Simulation summary

Compound & Symmetry & Theory & Result \\
\hline
BiLiSr & #62 & r2SCAN+rVV10 & effective hole mass parallel to a 0.14 m0; c-axis hole mass m$_h$,c 0.51 m0; hole effective mass along the b axis 0.81 m0 \\
Ga$_2$Ni & #225 & r²SCAN & imaginary part of the interband dielectric function at 3 eV 24; imaginary part of the interband dielectric function at 5 eV 6.2 \\
CoPd$_3$ & #139 & r2SCAN + spin-orbit coupling & cobalt orbital moment m$_{orb}$ for S ∥ c 0.088 μB; Co orbital magnetic moment (spin quantization axis along a) 0.085 μB \\
orthorhombic MgGeN2 & Pna21 & PET-MAD-S 1.6 (machine-learned potential) & formation energy per atom -0.77 eV atom⁻¹ \\
AcCsS$_2$ & #166 & r2SCAN+rVV10 & E(VB) − E(VB−1) 0.00 eV \\
GaIn$_5$ & #65 & r²SCAN & resistivity–mean free path product along the worst axis 8.84 ×10⁻¹⁶ Ω m² \\
AgIrPt$_2$ & #166 & r²SCAN & imaginary part of the interband dielectric function at 3 eV 11; imaginary part of the interband dielectric function at 5 eV 4.9 \\
InSb$_2$Se & #12 & HSE06 + spin-orbit coupling & Seebeck coeff. (intrinsic, 3rd most conductive direction, 300 K) -4 μV K⁻¹; Seebeck coeff. (intrinsic, 3rd most conductive direction, 600 K) -13 μV K⁻¹; Seebeck coeff. (intrinsic, 3rd most conductive direction, 900 K) -9 μV K⁻¹ \\
MoNaO$_8$PuS & #82 & r²SCAN & cell volume per atom 12.7 Å^3/atom \\
C$_3$Ca$_3$CoN$_3$ & #176 & r²SCAN & vibrational contribution to the free energy at 50 K 85 meV per atom; vibrational contribution to the free energy at 100 K 83 meV per atom; vibrational contribution to the free energy at 200 K 73 meV per atom; vibrational contribution to the free energy at 298 K 55 meV per atom; vibrational contribution to the free energy at 600 K -33 meV per atom; vibrational contribution to the free energy at 1000 K -203 meV per atom \\
AlI3 & P21/c & HSE06, corrected for spin-orbit coupling & calculated direct band gap 4.20 eV \\
O$_9$RaSi$_4$ & #188 & r²SCAN & E$_{hull}$ 10 meV per atom; cohesive energy per atom 6.35 eV atom⁻¹; theoretical density 4.57 g/cm^3; formation energy with SOC -3.082 eV atom⁻¹ \\
interface of InP0.3125As0.6875 with Ga0.0625In0.9375As, strained to InP0.3125As0.6875 (110) & - & HSE06 + spin-orbit coupling & conduction-band offset (Ga0.0625In0.9375As minus InP0.3125As0.6875) -0.120 eV; valence-band offset (InP0.3125As0.6875 minus Ga0.0625In0.9375As) -0.147 eV; calculated E$_g$(InP0.3125As0.6875) 0.606 eV; calculated E$_g$(Ga0.0625In0.9375As) 0.339 eV \\
AgIrMgZn & #216 & r²SCAN & absorption cross section per particle volume (C$_{abs}$/V) for a small sphere immersed in water, 400 to 700 nm 25 μm²/μm³; absorption cross section per particle volume (C$_{abs}$/V) for a small sphere immersed in water, 700 to 1350 nm 4.2 μm²/μm³ \\
F$_5$O$_7$V$_4$ & #1 & spin-polarised G₀W₀@HSE06 (with r2SCAN+U's spin-orbit coupling added) & conduction band edge spin splitting (HSE06+G0W0 with SOC) 0.00 eV; HSE06+G0W0 band gap with spin-orbit coupling 2.91 eV; separation between the CBM and the lowest empty d state in spin-orbit-corrected one-shot GW starting from HSE06 0.00 eV \\
B$_{14}$FeY$_4$ & #128 & r²SCAN & electric field gradient V$_{zz}$ at Y -6.11 ×10²¹ V/m²; EFG asymmetry parameter η at the Y site 0.34; electric field gradient V$_{zz}$ at Fe 1.60 ×10²¹ V/m²; EFG asymmetry parameter η at the Fe site 0.00 \\